Within G0W0@r2SCAN (with r2SCAN's spin-orbit coupling added), Zn2SiTe4 [I-42m] is found to have a theoretical smallest direct gap from G0W0 with spin-orbit coupling of 2.61 eV and a theoretical E_g,dir − E_g (G0W0+SOC) of 0.53 eV. orthorhombic Hf3V4P4 [Immm, #71] was studied in DFT (r2SCAN), where its enthalpy of formation equals -1.05 eV atom⁻¹. A Zr vacancy in triclinic Y4Zr3O12 [P-1, #2] (Wyckoff 2i, x = 0.15, y = 0.6, z = 0.33, growth conditions giving the defect its lowest formation energy) was studied in r2SCAN with HSE06 band edges, where its ΔE_f(q = -4) with the Fermi energy at the VBM equals 14.10 eV. Within DFT (PBEsol), hexagonal TiZnAl [P6_3/mmc, #194] is found to have a cell volume per atom of 15.1 Å³/atom. Within DFT (r2SCAN), Pd2PtAu9 [P4/mmm] is found to have an unscreened intraband plasma energy of 6.94 eV, a first (lowest) plasmon energy of 21.43 eV, a Q_LSP (−ε′/ε″) at 633 nm of 0.49, a solar absorptivity of the opaque material of 34 %, a T_vis of a 10 nm film of 32 % and a hyperbolic bandwidth of 0.00 eV. Within DFT (r2SCAN), cubic ZrCuIn [F-43m, #216] is found to have an unscreened plasma frequency of 0.50 eV, a root-mean-square Fermi velocity of 2.89 ×10⁵ m/s and a ρ_0 × λ of 696 ×10⁻¹⁶ Ω m². Within r2SCAN+rVV10, amorphous 25.8In2O3–28.9SnO2–27.7ZnO–17.6WO3 (mol%) (remark: a learned potential made the glass; this method failed its lab check; its conductivities tend to be low) is found to have an AF thermal conductivity at 600 K of 0.806 W/m·K. Within r2SCAN with HSE06 band edges, substitutional Li on the Zn site in trigonal barium zinc niobate (Ba3ZnNb2O9) [P-3m1, #164] is found to have a no. of unpaired electrons for defect charge +2 of 1, a no. of unpaired electrons for defect charge +1 of 0.00 and a no. of unpaired electrons for defect charge -1 of 0.00. hexagonal Ti2I3Br3 [P-62m, #189] was studied in r2SCAN+U+rVV10, where its T_MF equals 544 K, its Θ_CW equals -589 K, its magnon energy bandwidth equals 266 meV and its fastest spin-wave speed equals 130 km/s. monoclinic YCrO4F [C2/m, #12] was studied in GW (G0W0@r2SCAN), where its theoretical smallest direct band-gap energy E_g,dir equals 4.99 eV, its quasi-particle pole strength at the valence band top equals 0.73, its quasiparticle weight at the conduction band minimum equals 0.75, its theoretical band gap with SOC equals 4.81 eV and its theoretical lowest direct energy gap with spin–orbit effects equals 4.99 eV. rhombohedral CdBi2HfO6 [R3, #146] (at the lattice parameters of MgBi2HfO6) was studied in DFT (r2SCAN), where its lowest q = 0 optical phonon frequency ν_opt (minus sign if imaginary) equals 94.30 cm⁻¹, its average high-frequency dielectric constant equals 5.569, its orientationally averaged refractive index in the long-wavelength limit equals 2.360 and its double refraction (n_e − n_o) equals -0.088. monoclinic C8H6Cl4CuN4 [P2_1/c, #14] was studied in r2SCAN+rVV10 shifted to the HSE06 gap, where its refractive index extrapolated to infinite wavelength equals 1.81, its clamped-ion dielectric permittivity ε(∞) equals 3.29, its refractive index at 589 nm equals 1.86, its static electronic birefringence equals 0.301, its Δn at 589 nm equals 0.323 and its Abbe number equals 27.